{"compound": "Ga3Pt4Ca2Sb", "space_group": "#115", "method": "r2SCAN meta-GGA", "unit-cell volume [Å³]": 196.7, "number of formula units Z": 1}
{"compound": "Cu11Co", "space_group": "#12", "method": "r2SCAN+rVV10", "volume of the unit cell (Z = 2) [Å³]": 271.8, "volume per atom [Å³]": 11.33}
{"compound": "rhombohedral Sb2Te3", "space_group": "R-3m", "method": "HSE06 hybrid DFT", "volume of the conventional unit cell (hexagonal axes) [Å³]": 511.5, "number of atoms in the cell": 15, "volume per atom [Å³]": 34.10}
{"compound": "Rh5Y", "space_group": "#191", "method": "DFT (PBEsol)", "unit cell volume (6 atoms) [Å³]": 97.95, "volume per atom [Å³]": 16.33}
{"compound": "AlPNCl5", "space_group": "#2", "method": "r2SCAN+D4", "volume of the unit cell [Å³]": 421.9, "number of atoms in the cell": 16, "volume per atom [Å³]": 26.37}
{"compound": "CuAu-I-type PdMn", "method": "CHGNet 0.3.0 (machine-learned potential)", "remark": "not the ground state; doubtful: it relaxed to a cell whose proportions differ from the given one's by over 8%", "volume of the conventional unit cell (2 atoms) [Å³]": 30.36, "volume per atom [Å³]": 15.18}
{"compound": "Rh4TiHf5", "space_group": "#123", "method": "PET-OMat-S (machine-learned potential)", "unit cell volume [Å³]": 178.5, "number of formula units Z": 1}
{"compound": "Ir3NpK2O12", "space_group": "#166", "method": "r2SCAN meta-GGA", "cell volume (hexagonal axes, 54 atoms) [Å³]": 812.7}
{"compound": "TlGeF5", "space_group": "#15", "method": "r2SCAN meta-GGA", "unit-cell volume [Å³]": 438.2, "number of atoms in the cell": 28}
{"compound": "BaZrO3", "space_group": "I4/mcm", "method": "DFT (PBEsol)", "cell volume [Å³]": 291.8, "number of formula units Z": 4}
{"compound": "Zn3La2P4", "space_group": "#164", "method": "r2SCAN+rVV10", "volume of the conventional unit cell [Å³]": 393.1, "number of atoms in the cell": 18}
{"compound": "Ti7ZrSi8", "space_group": "#47", "method": "DFT (PBEsol)", "cell volume V [Å³]": 233.4, "number of atoms in the cell": 16, "volume per atom [Å³]": 14.59}
{"compound": "Ni3PdPt2", "space_group": "P4/mmm", "method": "r2SCAN meta-GGA", "volume of the conventional unit cell (6 atoms) [Å³]": 78.30, "volume per atom [Å³]": 13.05}
{"compound": "SrFe2Ge2", "space_group": "C2/m", "method": "r2SCAN meta-GGA", "unit-cell volume [Å³]": 186.6, "number of atoms in the cell": 10}
{"compound": "CuPt-ordered Ga2PAs", "space_group": "R3m", "method": "DFT (PBE)", "cell volume V (hexagonal axes) [Å³]": 267.0, "number of formula units Z": 3}
{"compound": "CdBe4MgTe6", "space_group": "#143", "method": "PET-OMat-S (machine-learned potential)", "conventional cell volume [Å³]": 319.6, "number of formula units Z": 1, "volume per atom [Å³]": 26.63}